* SnRh₂Ba (P6₃/mmc): PET-OMAD-S (machine-learned potential) volume of the conventional unit cell 193.8 Å³, number of atoms in the cell 8
* SrGeF6 (R-3): r²SCAN unit cell volume (hexagonal axes) 359.5 Å³, number of formula units Z 3
* Mn₂Ni₃Mg₈O₁₃ (P1): r²SCAN volume of the conventional unit cell 246.0 Å³, number of atoms in the cell 26, volume per atom 9.460 Å³
* CsHSe (P4/nmm): r²SCAN unit cell volume 177.8 Å³, number of atoms in the cell 6
* TlSbB₂O₆ (Cc): r²SCAN unit cell volume (40 atoms) 510.8 Å³
* CdCsAs (P6̄m2): r2SCAN+rVV10 unit cell volume (3 atoms) 102.7 Å³
* BeBaI₄ (P4/nbm): r2SCAN+rVV10 volume of the unit cell (Z = 2) 452.6 Å³
* NaCl-type zinc telluride: r²SCAN volume of the conventional unit cell 188.2 Å³, number of formula units Z 4